At the r²SCAN level, Mg2Sc2Pd5Pt7 (I-42m) shows a D(E) averaged from about 0.4 eV below to about 0.4 eV above EF of 0.767 states/eV per atom and a formation energy referenced to the P4/mmm phases of MgScPd₆ and MgScPt₆ of -5.629 meV per atom.